DFT results

With r²SCAN+SOC, we obtain for Br2Cl4Rb2Tc (I4/mmm) an orbital moment of Cl for c-axis magnetisation of 0.004 μB, an orbital magnetic moment of bromine with spins along the a axis of 0.001 μB and an orbital magnetic moment of chlorine with spins along the a axis of 0.002 μB. With DFT-r2SCAN, we obtain for RhSnTi (P63/mmc) a reflectance (λ = 450 nm) of 47 %, a reflectance (λ = 550 nm) of 49 %, a reflectance (λ = 633 nm) of 53 % and a reflectance (λ = 650 nm) of 54 %. Calculations on a Sn_Ga center in wurtzite gallium monoarsenide (optimal growth conditions for forming the defect) with r²SCAN with HSE06 band edges yield a ΔE_f(q = +1) with the Fermi energy at the VBM of -0.24 eV, a ΔE_f(q = 0) with the Fermi energy at the VBM of 1.10 eV and a ΔE_f(q = -1) with the Fermi energy at the VBM of 2.73 eV. Calculations on CuRhSe4 (C2/m) with DFT-r2SCAN yield a formation energy of -0.26 eV atom⁻¹. With r²SCAN and r²SCAN+rVV10, we obtain for AgCaSb (P63mc) (remark: signs depend on the cell's orientation) a linear EO (Pockels) coefficient r13 of -5.06 pm/V, a linear EO (Pockels) coefficient r51 of -2.26 pm/V and a linear EO (Pockels) coefficient r33 of 1.21 pm/V. With r²SCAN+rVV10, we obtain for rhodium(V) fluoride (C2/c) (remark: Some of its fitted couplings may be false, so none of these values can be relied on) an average spin moment m_s per Rh site including the moments it induces of 2 μB. Calculations on Br2CsNa (P4/nmm) (biaxially strained by +1.5% in the (001) plane) with DFT-r2SCAN yield a mean atomic volume of 39.2 Å3/atom. Calculations on Br9Cs3Ho2 (R-3c) with r²SCAN+rVV10 yield a r.m.s. amplitude of thermal vibration of Cs along the c-axis at T = 298 K of 0.189 Å, a √⟨u_⊥c²⟩ of Cs at 298 K of 0.179 Å, a r.m.s. amplitude of thermal vibration of Ho along the c-axis at T = 298 K of 0.143 Å, a √⟨u_⊥c²⟩ of Ho at 298 K of 0.130 Å, a r.m.s. amplitude of thermal vibration of Br along the c-axis at T = 298 K of 0.174 Å and a √⟨u_⊥c²⟩ of Br at 298 K of 0.167 Å. Calculations on Au6CuSb (P4/mmm) with DFT-HSE06 yield a calculated band gap with SOC of 0.00 eV. Calculations on a V_O center in Cd2Na14O9 (P-3) (position 1a, x/a = 0, y/b = 0, z/c = 0) with r²SCAN with HSE06 band edges (remark: further charges may be stable) yield a N_unpaired (q = +2) of 0.00, a N_unpaired (q = +1) of 1 and a N_unpaired (q = 0) of 0.00. Calculations on Cu2La3O8Yb (P4mm) with DFT-r2SCAN yield a Cu–O nearest-neighbor distance of 1.97 Å, an Yb–O nearest-neighbor distance of 2.26 Å and a La–O nearest-neighbor distance of 2.36 Å. Experimentally, Al2O8P2 (α-quartz type, P3121) has a shear modulus of 33.02 GPa (298 K, Hill average from single-crystal constants, ultrasonic pulse). Calculations on Al2O8P2 (P-1) with DFT-r2SCAN yield a shear modulus of 25 GPa and a modulus of elasticity in tension of 56 GPa.